Calculated properties

Task: estimate the DFT-r2SCAN result for the Ni-Pt-Zn compound Ni2Pt5Zn (#55).
Answer: mean Bader charge on nickel atoms 0.48 e, mean Bader charge on platinum atoms -0.33 e and mean Bader charge on zinc atoms 0.70 e

Q: What does DFT-r2SCAN give for CrUOSe2 (#12)?
A: The mean Bader charge on chromium atoms is 1.28 e, the mean Bader charge on uranium atoms is 2.11 e, the mean Bader charge on oxygen atoms is -1.33 e and the mean Bader charge on selenium atoms is -1.03 e.

Q: What does DFT-r2SCAN give for Hf5PtZn4 (P4/mmm)?
A: The mean Bader charge on hafnium atoms is 1.22 e, the mean Bader charge on platinum atoms is -1.94 e and the mean Bader charge on zinc atoms is -1.05 e.

Q: What does DFT-r2SCAN give for the Sc-Ni-Au compound ScNi4Au (#216)?
A: The mean Bader charge on scandium atoms is 1.64 e, the mean Bader charge on nickel atoms is -0.23 e and the mean Bader charge on gold atoms is -0.73 e.

Q: What does r²SCAN+rVV10 give for In3Te3I (#62)?
A: The mean Bader charge on indium atoms is 0.67 e, the mean Bader charge on tellurium atoms is -0.51 e and the mean Bader charge on iodine atoms is -0.47 e.

Task: estimate the DFT-r2SCAN result for the nickel germanide Ni3Ge2 (#51).
Answer: mean Bader charge on nickel atoms -0.12 e and mean Bader charge on germanium atoms 0.18 e

Q: What does DFT-r2SCAN give for V6GeSi (Pm-3)?
A: The mean Bader charge on vanadium atoms is 0.48 e, the mean Bader charge on germanium atoms is -1.44 e and the mean Bader charge on silicon atoms is -1.44 e.

Task: estimate the DFT-r2SCAN result for the V-Al compound V4Al5 (#12).
Answer: mean Bader charge on vanadium atoms 0.08 e and mean Bader charge on aluminum atoms -0.06 e

Q: What does DFT-r2SCAN give for Zn2(OH)3Cl (#62)?
A: The mean Bader charge on zinc atoms is 1.37 e, the mean Bader charge on oxygen atoms is -1.26 e, the mean Bader charge on hydrogen atoms is 0.59 e and the mean Bader charge on chlorine atoms is -0.72 e.

Task: estimate the r²SCAN+rVV10 result for HfNF (#59).
Answer: mean Bader charge on hafnium atoms 2.56 e, mean Bader charge on nitrogen atoms -1.75 e and mean Bader charge on fluorine atoms -0.81 e

Task: estimate the DFT-r2SCAN result for the niobium iridium silicide NbIrSi (#11).
Answer: mean Bader charge on niobium atoms 1.32 e, mean Bader charge on iridium atoms -1.66 e and mean Bader charge on silicon atoms 0.34 e

Q: What does DFT-r2SCAN give for the Sc-Ru-Ga compound Sc2RuGa (#123)?
A: The mean Bader charge on scandium atoms is 1.49 e, the mean Bader charge on ruthenium atoms is -1.74 e and the mean Bader charge on gallium atoms is -1.23 e.

Q: What does r²SCAN+rVV10 give for Rb5O2F (#63)?
A: The mean Bader charge on rubidium atoms is 0.77 e, the mean Bader charge on oxygen atoms is -1.49 e and the mean Bader charge on fluorine atoms is -0.89 e.

Task: estimate the DFT-r2SCAN result for Nb2W3B2 (C2/m).
Answer: mean Bader charge on niobium atoms 1.14 e, mean Bader charge on tungsten atoms -0.03 e and mean Bader charge on boron atoms -1.09 e

Task: estimate the DFT-r2SCAN result for the Y-Ru-Zn compound Y4Ru3Zn (#123).
Answer: mean Bader charge on yttrium atoms 1.51 e, mean Bader charge on ruthenium atoms -1.70 e and mean Bader charge on zinc atoms -0.92 e

Task: estimate the DFT-r2SCAN result for MgGa2Ge (P4/mmm).
Answer: mean Bader charge on magnesium atoms 1.60 e, mean Bader charge on gallium atoms -0.33 e and mean Bader charge on germanium atoms -0.94 e